Computed values

r²SCAN+rVV10 with HSE06 band edges gives P-6m2 GaSe(0001) on Pnnm Bi2O2S(110) a valence band offset ΔE_v (positive if lower in the substrate) of -0.318 eV and a conduction band offset ΔE_c (positive if lower in the substrate) of 0.126 eV.
DFT (r2SCAN) predicts that As2BaO7Zn (P21/c) has a number of electrons in occupied 4p states per As atom of 1.2, a normalized first moment of the occupied As 4p projected density of states about the VBM of -4.53 eV, a number of electrons in occupied 2p states per O atom of 5.1 and a normalized first moment of the occupied O 2p projected density of states about the VBM of -2.25 eV.